Crystal  Symmetry  Functional  Result
Ba3Si6O9N4  No. 143  r2SCAN meta-GGA  unit-cell volume (Z = 1) 309.8 Å³; volume per atom 14.08 Å³
Ga2AlP3  No. 119  r2SCAN meta-GGA  unit-cell volume 246.9 Å³; number of atoms in the cell 12
ThCr2Si2-type SrCo2Si2  I4/mmm  DFT-LDA  unit-cell volume (Z = 2) 155.5 Å³
NiRh4Si2  R-3m  r2SCAN meta-GGA  unit-cell volume (hexagonal axes) 279.9 Å³; number of atoms in the cell 21
CaSc2H7  I4/mmm  r2SCAN meta-GGA  unit-cell volume 181.0 Å³; number of formula units Z 2; volume per atom 9.050 Å³
TaCoPtAl  No. 51  MACE-MPA-0 (machine-learned potential)  unit-cell volume (Z = 2) 115.4 Å³
ordered NbW0.5Mo0.5  No. 123  r2SCAN+rVV10  unit-cell volume 66.44 Å³; number of atoms in the cell 4
α-cristobalite SiO2  No. 96  Tersoff (force field)  unit-cell volume 183.7 Å³; number of formula units Z 4; volume per atom 15.31 Å³
YGaI  P-3m1  vdW-DF3-opt2  unit-cell volume (Z = 2) 169.7 Å³
PtNi3Al4  No. 146  MACE-MPA-0 (machine-learned potential)  unit-cell volume (hexagonal axes) 312.1 Å³; number of atoms in the cell 24
YMgCu  Cmcm  r2SCAN meta-GGA  unit-cell volume 254.5 Å³; number of atoms in the cell 12
Ni2BeAs  No. 59  GGA-PBE  unit-cell volume 88.80 Å³; number of formula units Z 2
YCuTe2  P2/m  r2SCAN+rVV10  unit-cell volume (8 atoms) 219.9 Å³
HgIn2SiSe4S2  No. 81  r2SCAN+rVV10  unit-cell volume (Z = 2) 531.6 Å³
CsHgSbSe3  No. 9  r2SCAN+rVV10  unit-cell volume 780.5 Å³; number of atoms in the cell 24
VMo2TaO8  P3m1  rev-vdW-DF2  unit-cell volume 137.8 Å³; number of formula units Z 1
ScBi2AlO6  No. 148  GGA-PBEsol  unit-cell volume (hexagonal axes, 30 atoms) 362.3 Å³; volume per atom 12.08 Å³
Ni3In2Ge  No. 191  MACE-MPA-0 (machine-learned potential)  unit-cell volume (Z = 1) 99.08 Å³
Ni5Pt4Cu4  No. 87  r2SCAN meta-GGA  unit-cell volume (26 atoms) 323.4 Å³
Fe6V12O35  No. 1  r2SCAN+U  unit-cell volume 613.2 Å³; number of atoms in the cell 53
In2Al4N3As3  Cm  WC  unit-cell volume (Z = 2) 424.6 Å³
MoPt2  No. 71  SevenNet-l3i5 (machine-learned potential)  unit-cell volume (6 atoms) 92.85 Å³; volume per atom 15.47 Å³
wurtzite InAs  No. 186  r2SCAN meta-GGA  unit-cell volume 113.7 Å³; number of atoms in the cell 4; volume per atom 28.42 Å³
Hf2ZrPtS8  No. 2  PBE+D3(BJ)  unit-cell volume (Z = 1) 249.6 Å³